DFT results

We ran Boltzmann equation in r2SCAN+U on MgNiO<sub>2</sub> (space group R-3m, rhombohedral) (temperature: 300, grain: 20) (remark: without scattering by spins) and found that its average lattice thermal conductivity at 300 K from the Boltzmann transport equation with r2SCAN+U is 25.14 W m-1 K-1, its smallest principal value of the lattice thermal conductivity tensor at 300 K from the Boltzmann transport equation with r²SCAN+U is 21.78 W m-1 K-1, its lattice thermal conductivity anisotropy κ<sub>max</sub>/κ<sub>min</sub> at 300 K (r2SCAN+U, BTE) is 1.23 and its orientationally averaged lattice contribution to the thermal conductivity for a crystallite size of 20 nm at 300 K (DFT+U, r2SCAN functional) is 9.6 W m-1 K-1.